Task: estimate the PBEsol result for Mg2SiSe4 (Fd-3m).
Answer: unit cell volume 1230 Å³ and number of atoms in the cell 56

Task: estimate the MACE-MPA-0 (machine-learned potential) result for CdPbSTe (R3m).
Answer: unit cell volume (hexagonal axes, 12 atoms) 334.6 Å³ and volume per atom 27.88 Å³

Q: What does PBE give for KNaGeAs₂ (C2)?
A: The unit cell volume is 585.3 Å³ and the number of formula units Z is 4.

Task: estimate the r2SCAN+SOC result for Nb₈Pd (I4/mmm).
Answer: unit cell volume (Z = 2) 318.1 Å³

Q: What does LDA give for SnGeC₂ (Cm)?
A: The unit cell volume is 323.2 Å³, the number of formula units Z is 6 and the volume per atom is 13.47 Å³.

Q: What does PBE+D3 give for CrB-type ZrPt?
A: The unit cell volume (Z = 4) is 149.9 Å³.

Task: estimate the PBEsol result for 2H-silver cobalt oxide.
Answer: unit cell volume 85.68 Å³, number of atoms in the cell 8 and volume per atom 10.71 Å³

Task: estimate the r2SCAN result for K2Li2Zn3S5 (I-4).
Answer: unit cell volume 1049 Å³ and number of formula units Z 4

Task: estimate the PET-OMat-S (machine-learned potential) result for NbAsO5 (P4/n).
Answer: unit cell volume 187.3 Å³ and number of formula units Z 2

Q: What does SevenNet-l3i5 (machine-learned potential) give for K₂HfCl₂Br₄ (C2/m)?
A: The unit cell volume is 613.6 Å³, the number of atoms in the cell is 18 and the volume per atom is 34.09 Å³.

Task: estimate the LDA result for Cd4SeTe3 (Pmm2).
Answer: unit cell volume 255.6 Å³, number of atoms in the cell 8 and volume per atom 31.95 Å³

Task: estimate the r2SCAN result for Fe₃GaPb₂ (P6/mmm).
Answer: unit cell volume 111.5 Å³ and number of atoms in the cell 6